Simulation summary

Formula; Space group; Functional; Result
MgAgZn4; F-43m; r²SCAN; "energy above hull 0.0 meV/atom; cohesive energy 1.85 eV/atom; states at Fermi level 0.24 per eV per atom; unenhanced Sommerfeld coefficient 3.42 mJ/(mol K²); density 7.08 g/cm³"
Cr2Mo; Fd-3m; r²SCAN; "energy above hull 305 meV/atom; cohesive energy 3.90 eV/atom; states at Fermi level 1.38 per eV per atom; unenhanced Sommerfeld coefficient 9.75 mJ/(mol K²); density 8.57 g/cm³"
CoGe2Ti; P4/nmm; PBEsol+DMFT; electronic heat capacity coefficient γ 7.056 mJ/(mol K²)
ZrNi2; Cmcm; r²SCAN; "energy above hull 17 meV/atom; cohesive energy 5.43 eV/atom; states at Fermi level 0.77 per eV per atom; unenhanced Sommerfeld coefficient 5.46 mJ/(mol K²); density 8.16 g/cm³"